Computed values

Meep, on r2SCAN run on CoSn (P6/mmm) finished: wire-grid polarizer extinction ratio at 248 nm = 32.1 dB, transmission of the wire grid at 248 nm = 47 %